DFT results

Compound	Space group	Method	Remark	Result
V3Mo7Se18	R-3m	r2SCAN	-	volume of the conventional unit cell (hexagonal axes, Z = 6) 3510 Å³
HfSi7	Fm-3m	r2SCAN	-	unit cell volume (32 atoms) 472.3 Å³; volume per atom 14.76 Å³
GaAlAs2	R3m	r2SCAN	-	unit cell volume (hexagonal axes) 547.5 Å³; number of formula units Z 6
BaPdTeO6	#149	r2SCAN	-	unit cell volume 137.9 Å³; number of formula units Z 1; volume per atom 15.32 Å³
TaMoCo2	Pmmm	MACE-MPA-0 (machine-learned potential)	-	cell volume 54.34 Å³; number of atoms in the cell 4
Heusler HfCo2Sn	Fm-3m	r2SCAN	-	volume of the conventional unit cell (Z = 4) 240.8 Å³
GaAl2N3	#8	PET-OMat-S (machine-learned potential)	-	conventional cell volume 264.0 Å³; number of atoms in the cell 24
ZnZrTa	#67	r2SCAN	doubtful	unit cell volume (12 atoms) 219.1 Å³; volume per atom 18.26 Å³
ScTaO4	#65	PBE	-	conventional cell volume 144.2 Å³; number of formula units Z 2
Lu2Ge2O7	#12	r2SCAN	-	cell volume V 298.5 Å³; number of atoms in the cell 22
Hg3AsS4Cl	#186	LDA	-	volume of the unit cell (18 atoms) 407.3 Å³
HfTaSe2Te2	P2/m	rev-vdW-DF2	-	unit-cell volume (Z = 1) 159.0 Å³
LiOH·3H2O	#11	r2SCAN+D4	-	unit cell volume 157.9 Å³; number of atoms in the cell 24
CsIr2O6	Fd-3m	r2SCAN	-	cell volume V (72 atoms) 1038 Å³
Zr3Ti5N4	#38	PBEsol	-	unit-cell volume 321.9 Å³; number of formula units Z 2
SrCa3Si2	#26	r2SCAN	-	unit-cell volume 347.6 Å³; number of formula units Z 2